Calculated properties

At the r²SCAN level, YMgAu2Zn2 (P-3m1, No. 164) (remark: metallic, and in good metals electrons carry most of the heat) shows an electronic thermal conductivity by Wiedemann Franz at 300 K of 43 W/(m K), a bulk over shear modulus of 2.69, a longitudinal sound speed of 3.84 km/s, a transverse sound speed of 1.91 km/s, a mean sound speed of 2.15 km/s, a Debye temperature of 240 K and a minimum lattice thermal conductivity of 0.60 W/(m K).

At the PET-MAD-S 1.6 (machine-learned potential) level, LaPdSi (P6_3/mmc, No. 194) shows a volume of 22.3 Å³/atom.